Simulation summary

(NH4)3Fe(PO3F)2F2 (space group P21/m) was studied in r2SCAN+U+rVV10 (remark: has imaginary modes), where its wavenumber of the most imaginary phonon mode equals -290 1/cm, its phonon cutoff frequency equals 3553 1/cm and its highest longitudinal-optic mode frequency at the Brillouin zone centre equals 3553 1/cm.